Task: estimate the r2SCAN+rVV10 result for Co(BC4N4)2·2H2O in C2.
Answer: electron density of states mass 15 m_e, effective density of conduction states at 300 K 1.4e+21 per cm³, distance to the next conduction band of its spin 0.00 eV, distance to the conduction bottom of the other spin 1.93 eV, hole density of states mass 16 m_e and effective density of valence states at 300 K 1.6e+21 per cm³

Q: What does r²SCAN give for AgPd(BF4)F2 in P1?
A: The electron density of states mass is 17 m_e, the effective density of conduction states at 300 K is 1.8e+21 per cm³, the distance to the next conduction band is 2.19 eV, the hole mass is 6.3 m_e, the hole density of states mass is 11 m_e and the effective density of valence states at 300 K is 9.7e+20 per cm³.

Q: What does r2SCAN+rVV10 give for sodium thallium neptunium telluride (Na2TlNp3Te6) in C2/m?
A: The electron density of states mass is 0.97 m_e, the effective density of conduction states at 300 K is 2.4e+19 per cm³, the distance to the next conduction band of its spin is 0.02 eV, the hole mass is 0.56 m_e, the hole density of states mass is 0.84 m_e and the effective density of valence states at 300 K is 1.9e+19 per cm³.

Task: estimate the r2SCAN+rVV10 result for ZnInSbF6 in P3.
Answer: electron density of states mass 1.2 m_e, effective density of conduction states at 300 K 3.4e+19 per cm³, distance to the next conduction band 1.07 eV, hole mass 2.8 m_e, hole density of states mass 4.0 m_e and effective density of valence states at 300 K 2e+20 per cm³

Q: What does r2SCAN+rVV10 give for K2Rh2USe6 in C2/m?
A: The electron density of states mass is 2.3 m_e, the effective density of conduction states at 300 K is 8.7e+19 per cm³, the distance to the next conduction band of its spin is 0.28 eV, the hole mass is 40 m_e, the hole density of states mass is 15 m_e and the effective density of valence states at 300 K is 1.5e+21 per cm³.

Q: What does r2SCAN+rVV10 give for C18H12CuN2O2 in P21/c?
A: The electron density of states mass is 10 m_e, the effective density of conduction states at 300 K is 8.4e+20 per cm³, the distance to the next conduction band of its spin is 0.00 eV, the distance to the conduction bottom of the other spin is 0.01 eV, the hole mass is 4.6 m_e and the hole density of states mass is 6.8 m_e.

Q: What does r²SCAN give for EuMoO4F in P2_1/c?
A: The electron density of states mass is 15 m_e, the effective density of conduction states at 300 K is 1.5e+21 per cm³, the distance to the next conduction band of its spin is 0.00 eV, the distance to the conduction bottom of the other spin is 3.29 eV, the hole mass is 19 m_e and the hole density of states mass is 11 m_e.

Task: estimate the r²SCAN result for K3Sb4O10(BO3) in P-1.
Answer: electron density of states mass 0.44 m_e, effective density of conduction states at 300 K 7.2e+18 per cm³, distance to the next conduction band 0.67 eV, hole mass 9.7 m_e, hole density of states mass 9.6 m_e and effective density of valence states at 300 K 7.4e+20 per cm³

Q: What does r²SCAN give for wurtzite copper(I) hydride?
A: The electron density of states mass is 1.1 m_e, the effective density of conduction states at 300 K is 2.9e+19 per cm³, the hole mass is 0.51 m_e, the hole density of states mass is 1.8 m_e, the effective density of valence states at 300 K is 5.9e+19 per cm³ and the distance to the next valence band is 1.66 eV.

Task: estimate the r2SCAN+U result for nickel palladium oxide (NiPdO3) in R-3.
Answer: electron density of states mass 8.8 m_e, effective density of conduction states at 300 K 6.5e+20 per cm³, distance to the next conduction band of its spin 0.22 eV, hole mass 3.7 m_e, hole density of states mass 11 m_e and effective density of valence states at 300 K 8.9e+20 per cm³

Task: estimate the r2SCAN+rVV10 result for KSbS3 in P2_1.
Answer: electron density of states mass 1.3 m_e, effective density of conduction states at 300 K 3.8e+19 per cm³, distance to the next conduction band 0.14 eV, hole mass 1.0 m_e, hole density of states mass 1.3 m_e and effective density of valence states at 300 K 3.9e+19 per cm³

Task: estimate the r2SCAN+U result for LiCr2AsO6 in R3.
Answer: electron density of states mass 2.8 m_e, effective density of conduction states at 300 K 1.1e+20 per cm³, distance to the next conduction band of its spin 0.35 eV, distance to the conduction bottom of the other spin 0.45 eV, hole mass 8.2 m_e and hole density of states mass 13 m_e

Task: estimate the r²SCAN result for Ga3O3N in P-6.
Answer: electron density of states mass 0.26 m_e, effective density of conduction states at 300 K 3.3e+18 per cm³, distance to the next conduction band 2.53 eV, hole mass 4.8 m_e, hole density of states mass 7.3 m_e and effective density of valence states at 300 K 4.9e+20 per cm³

Q: What does r2SCAN+rVV10 give for K5PtO2Te in P4/mmm?
A: The electron density of states mass is 17 m_e, the effective density of conduction states at 300 K is 1.8e+21 per cm³, the distance to the next conduction band of its spin is 0.32 eV, the hole mass is 12 m_e, the hole density of states mass is 7.4 m_e and the effective density of valence states at 300 K is 5e+20 per cm³.

Task: estimate the r2SCAN+rVV10 result for potassium calcium zinc arsenide (K2CaZnAs2) in Ibam.
Answer: electron density of states mass 0.21 m_e, effective density of conduction states at 300 K 2.5e+18 per cm³, distance to the next conduction band 0.44 eV, hole mass 1.1 m_e, hole density of states mass 2.2 m_e and effective density of valence states at 300 K 8e+19 per cm³

Q: What does r2SCAN+rVV10 give for rubidium lithium magnesium chloride (Rb3LiMg2Cl8) in P-3m1?
A: The electron density of states mass is 0.44 m_e, the effective density of conduction states at 300 K is 7.3e+18 per cm³, the distance to the next conduction band is 1.71 eV, the hole mass is 3.0 m_e, the hole density of states mass is 5.8 m_e and the effective density of valence states at 300 K is 3.5e+20 per cm³.

Q: What does r2SCAN+U+rVV10 give for Mo2OCl8 in C2/m?
A: The electron density of states mass is 3.5 m_e, the effective density of conduction states at 300 K is 1.6e+20 per cm³, the distance to the next conduction band of its spin is 0.07 eV, the distance to the conduction bottom of the other spin is 0.88 eV, the hole mass is 2.9 m_e and the hole density of states mass is 1.7 m_e.

Q: What does r²SCAN give for potassium zirconium vanadium oxide (KZrVO5) in C2/c?
A: The electron density of states mass is 1.4 m_e, the effective density of conduction states at 300 K is 4.3e+19 per cm³, the distance to the next conduction band is 0.24 eV, the hole mass is 0.87 m_e, the hole density of states mass is 4.2 m_e and the effective density of valence states at 300 K is 2.1e+20 per cm³.

Q: What does r2SCAN+rVV10 give for Tl3NpSb3Se8 in R-3m?
A: The electron density of states mass is 0.18 m_e, the effective density of conduction states at 300 K is 1.9e+18 per cm³, the distance to the next conduction band of its spin is 0.18 eV, the hole mass is 0.28 m_e, the hole density of states mass is 0.25 m_e and the effective density of valence states at 300 K is 3.1e+18 per cm³.

Q: What does r2SCAN+rVV10 give for rubidium lanthanum plutonium selenide (Rb4La3PuSe8) in R-3m?
A: The electron density of states mass is 8.6 m_e, the effective density of conduction states at 300 K is 6.3e+20 per cm³, the distance to the next conduction band of its spin is 0.00 eV, the distance to the conduction bottom of the other spin is 0.68 eV, the hole density of states mass is 12 m_e and the effective density of valence states at 300 K is 1.1e+21 per cm³.

Task: estimate the r²SCAN result for ScMnAsO in P4/nmm.
Answer: electron density of states mass 4.3 m_e, effective density of conduction states at 300 K 2.2e+20 per cm³, distance to the next conduction band of its spin 0.00 eV, hole mass 0.73 m_e, hole density of states mass 3.6 m_e and effective density of valence states at 300 K 1.7e+20 per cm³

Task: estimate the r2SCAN+rVV10 result for SrGe2Br6 in P21/c.
Answer: electron density of states mass 3.1 m_e, effective density of conduction states at 300 K 1.4e+20 per cm³, distance to the next conduction band 0.00 eV, hole mass 1.2 m_e, hole density of states mass 1.1 m_e and effective density of valence states at 300 K 3e+19 per cm³

Task: estimate the r2SCAN+U result for EuFeP2O7 in P-1.
Answer: electron density of states mass 7.7 m_e, effective density of conduction states at 300 K 5.4e+20 per cm³, distance to the next conduction band of its spin 0.11 eV, distance to the conduction bottom of the other spin 0.52 eV, hole density of states mass 47 m_e and effective density of valence states at 300 K 8e+21 per cm³

Q: What does r²SCAN give for AgCuSe (copper silver selenide) in Cm?
A: The electron density of states mass is 0.41 m_e, the effective density of conduction states at 300 K is 6.6e+18 per cm³, the distance to the next conduction band is 0.53 eV, the hole mass is 0.80 m_e, the hole density of states mass is 1.8 m_e and the effective density of valence states at 300 K is 6.3e+19 per cm³.

Task: estimate the r²SCAN result for indium aluminum sulfide (In3Al13S21) in Cm.
Answer: electron density of states mass 2.9 m_e, effective density of conduction states at 300 K 1.2e+20 per cm³, distance to the next conduction band 0.01 eV, hole mass 4.4 m_e, hole density of states mass 4.4 m_e and effective density of valence states at 300 K 2.3e+20 per cm³

Q: What does r²SCAN give for BaCaZnF6 in Imma?
A: The electron density of states mass is 0.54 m_e, the effective density of conduction states at 300 K is 1e+19 per cm³, the distance to the next conduction band is 1.28 eV, the hole mass is 2.2 m_e, the hole density of states mass is 5.3 m_e and the effective density of valence states at 300 K is 3.1e+20 per cm³.

Q: What does r2SCAN+rVV10 give for rubidium actinium scandium sulfide (Rb2AcScS4) in P2/m?
A: The electron density of states mass is 1.1 m_e, the effective density of conduction states at 300 K is 2.8e+19 per cm³, the distance to the next conduction band is 0.11 eV, the hole mass is 0.96 m_e, the hole density of states mass is 1.2 m_e and the effective density of valence states at 300 K is 3.5e+19 per cm³.

Task: estimate the r²SCAN result for calcium yttrium plutonium oxide (CaYPuO6) in P-31c.
Answer: electron density of states mass 14 m_e, effective density of conduction states at 300 K 1.4e+21 per cm³, distance to the next conduction band of its spin 0.00 eV, distance to the conduction bottom of the other spin 0.14 eV, hole mass 5.0 m_e and hole density of states mass 4.3 m_e

Q: What does r2SCAN+rVV10 give for Rb6Ba4Cu12Se13 in Im-3?
A: The electron density of states mass is 0.21 m_e, the effective density of conduction states at 300 K is 2.4e+18 per cm³, the distance to the next conduction band is 1.29 eV, the hole mass is 4.2 m_e, the hole density of states mass is 6.2 m_e and the effective density of valence states at 300 K is 3.9e+20 per cm³.

Task: estimate the r2SCAN+U result for Mn2(PO4)(P2O7) in P-1.
Answer: electron density of states mass 1.8 m_e, effective density of conduction states at 300 K 6e+19 per cm³, distance to the next conduction band of its spin 0.20 eV, distance to the conduction bottom of the other spin 1.53 eV, hole mass 6.9 m_e and hole density of states mass 6.6 m_e

Task: estimate the r²SCAN result for rubidium thallium indium oxide (Rb3TlIn2O6) in C2/m.
Answer: electron density of states mass 0.33 m_e, effective density of conduction states at 300 K 4.7e+18 per cm³, distance to the next conduction band 3.13 eV, hole mass 4.0 m_e, hole density of states mass 10 m_e and effective density of valence states at 300 K 8.2e+20 per cm³

Q: What does r2SCAN+U give for SrCr3O(PO4)3 in P2_1/m?
A: The electron density of states mass is 4.8 m_e, the effective density of conduction states at 300 K is 2.6e+20 per cm³, the distance to the next conduction band of its spin is 0.59 eV, the distance to the conduction bottom of the other spin is 0.00 eV, the hole mass is 9.9 m_e and the hole density of states mass is 7.5 m_e.